orthorhombic RuTiZr (Imma, No. 74) by r2SCAN -> elastic constant C11 221 GPa, elastic constant C12 99.8 GPa, elastic constant C13 130 GPa, elastic constant C22 266 GPa, elastic constant C23 150 GPa, elastic constant C33 244 GPa
monoclinic RuNi₂Na₃O₆ (C2/m, No. 12) by r2SCAN+U -> elastic constant C44 63.3 GPa, elastic constant C55 64.3 GPa, elastic constant C66 82.4 GPa, elastic constant C15 -9.2 GPa, elastic constant C25 11.3 GPa, elastic constant C35 1.5 GPa
monoclinic SnBa₅Te₆ (C2/m, No. 12) by r2SCAN+rVV10 -> elastic constant C46 12.4 GPa
V2Fe3Pt4 (C2/m) by r2SCAN -> elastic constant C11 343 GPa, elastic constant C12 161 GPa, elastic constant C13 117 GPa, elastic constant C22 281 GPa, elastic constant C23 164 GPa, elastic constant C33 323 GPa
NbCuZnAl (Pmmm) by r2SCAN -> elastic constant C44 88.0 GPa, elastic constant C55 107 GPa, elastic constant C66 111 GPa
triclinic FeCoF₆ (P-1, No. 2) by r2SCAN+U -> elastic constant C45 -5.0 GPa, elastic constant C46 -2.6 GPa, elastic constant C56 -16.1 GPa
monoclinic Ga₂AuLa₈ (C2/m, No. 12) by r2SCAN -> elastic constant C11 47.0 GPa, elastic constant C12 29.2 GPa, elastic constant C13 25.6 GPa, elastic constant C22 65.6 GPa, elastic constant C23 38.6 GPa, elastic constant C33 53.0 GPa
orthorhombic AgBF₄ (Pnma, No. 62) by r2SCAN -> elastic constant C44 6.6 GPa, elastic constant C55 15.9 GPa, elastic constant C66 13.7 GPa
monoclinic C₃H₁₄Cl₅N (Cc, No. 9) by r2SCAN+rVV10 -> elastic constant C46 0.8 GPa
monoclinic KLiPO₃F·H₂O (P2₁/c, No. 14) by r2SCAN -> elastic constant C11 55.4 GPa, elastic constant C12 21.3 GPa, elastic constant C13 19.2 GPa, elastic constant C22 52.1 GPa, elastic constant C23 25.5 GPa, elastic constant C33 67.9 GPa
monoclinic Mn₂BiSrO₆ (Cm, No. 8) by r2SCAN+U -> elastic constant C44 95.3 GPa, elastic constant C55 84.5 GPa, elastic constant C66 89.8 GPa, elastic constant C15 -18.2 GPa, elastic constant C25 -5.9 GPa, elastic constant C35 -10.5 GPa
V3WFe2 (Cmmm) by r2SCAN -> elastic constant C11 281 GPa, elastic constant C12 110 GPa, elastic constant C13 87.5 GPa, elastic constant C22 282 GPa, elastic constant C23 88.3 GPa, elastic constant C33 310 GPa
orthorhombic AlNb₄C₂ (Cmcm, No. 63) by r2SCAN -> elastic constant C11 346 GPa, elastic constant C12 166 GPa, elastic constant C13 145 GPa, elastic constant C22 303 GPa, elastic constant C23 159 GPa, elastic constant C33 344 GPa
monoclinic Mg₂K₂TeO₆ (C2/m, No. 12) by r2SCAN -> elastic constant C46 5.5 GPa
Ca3Ni4Zn2 (C2/m) by r2SCAN -> elastic constant C44 40.9 GPa, elastic constant C55 23.5 GPa, elastic constant C66 24.8 GPa, elastic constant C15 -8.6 GPa, elastic constant C25 7.8 GPa, elastic constant C35 11.7 GPa
monoclinic GeTeSe (P2₁/m, No. 11) by r2SCAN+rVV10 -> elastic constant C44 35.3 GPa, elastic constant C55 13.0 GPa, elastic constant C66 29.6 GPa, elastic constant C15 4.9 GPa, elastic constant C25 1.5 GPa, elastic constant C35 -1.6 GPa
rhombohedral In₇Te₁₀ (R32, No. 155) by r2SCAN+rVV10 -> elastic constant C11 33.1 GPa, elastic constant C12 11.1 GPa, elastic constant C13 12.1 GPa, elastic constant C33 46.9 GPa, elastic constant C44 12.3 GPa, elastic constant C14 -1.4 GPa
beta-NaFeO2-type GaLiSe₂ by r2SCAN -> elastic constant C11 68.3 GPa, elastic constant C12 30.7 GPa, elastic constant C13 20.7 GPa, elastic constant C22 56.8 GPa, elastic constant C23 22.9 GPa, elastic constant C33 75.5 GPa
monoclinic Sn₃Pd₂Ca₂ (C2/m, No. 12) by r2SCAN -> elastic constant C46 -1.1 GPa
rhombohedral AlCoBi₂O₆ (R3, No. 146) by r2SCAN+U -> elastic constant C11 305 GPa, elastic constant C12 130 GPa, elastic constant C13 69.9 GPa, elastic constant C33 228 GPa, elastic constant C44 77.5 GPa, elastic constant C14 21.4 GPa
orthorhombic In₄Rh₂CaSr (Amm2, No. 38) by r2SCAN -> elastic constant C44 26.7 GPa, elastic constant C55 32.6 GPa, elastic constant C66 56.3 GPa
Mn6GaAl (P4/mmm) by r2SCAN -> elastic constant C11 148 GPa, elastic constant C12 32.7 GPa, elastic constant C13 71.5 GPa, elastic constant C33 98.3 GPa, elastic constant C44 95.7 GPa, elastic constant C66 76.9 GPa
La4SbAsTe2 (P2/m) by r2SCAN+rVV10 -> elastic constant C44 51.9 GPa, elastic constant C55 51.2 GPa, elastic constant C66 36.6 GPa, elastic constant C15 -22.5 GPa, elastic constant C25 22.8 GPa, elastic constant C35 0.0 GPa
CaMgSi2 (Pnma) by r2SCAN -> elastic constant C11 113 GPa, elastic constant C12 31.3 GPa, elastic constant C13 32.2 GPa, elastic constant C22 112 GPa, elastic constant C23 32.8 GPa, elastic constant C33 101 GPa
tetragonal SnPd₂Ni₂Si (P4mm, No. 99) by r2SCAN -> elastic constant C11 188 GPa, elastic constant C12 159 GPa, elastic constant C13 133 GPa, elastic constant C33 252 GPa, elastic constant C44 51.4 GPa, elastic constant C66 88.3 GPa
monoclinic Cd₄GeSe₆ (Cc, No. 9) by r2SCAN+rVV10 -> elastic constant C46 -1.2 GPa
tetragonal Ga₅PtRh₄ (P4/mmm, No. 123) by r2SCAN -> elastic constant C11 298 GPa, elastic constant C12 127 GPa, elastic constant C13 193 GPa, elastic constant C33 220 GPa, elastic constant C44 50.3 GPa, elastic constant C66 64.0 GPa
orthorhombic MgSrBaSbP (Cmc2₁, No. 36) by r2SCAN+rVV10 -> elastic constant C44 16.6 GPa, elastic constant C55 33.5 GPa, elastic constant C66 34.5 GPa
orthorhombic Zr₃GeSi (Cmmm, No. 65) by r2SCAN -> elastic constant C11 252 GPa, elastic constant C12 85.4 GPa, elastic constant C13 86.8 GPa, elastic constant C22 243 GPa, elastic constant C23 88.8 GPa, elastic constant C33 195 GPa
orthorhombic NbTi₃C₄ (Cmmm, No. 65) by r2SCAN -> elastic constant C11 548 GPa, elastic constant C12 132 GPa, elastic constant C13 144 GPa, elastic constant C22 573 GPa, elastic constant C23 131 GPa, elastic constant C33 554 GPa
orthorhombic NiCoLa₂Si₄ (Amm2, No. 38) by r2SCAN -> elastic constant C11 206 GPa, elastic constant C12 64.1 GPa, elastic constant C13 82.6 GPa, elastic constant C22 173 GPa, elastic constant C23 72.7 GPa, elastic constant C33 182 GPa
LaPdGa3Ge (I4mm) by r2SCAN -> elastic constant C11 136 GPa, elastic constant C12 44.0 GPa, elastic constant C13 63.4 GPa, elastic constant C33 102 GPa, elastic constant C44 42.4 GPa, elastic constant C66 30.6 GPa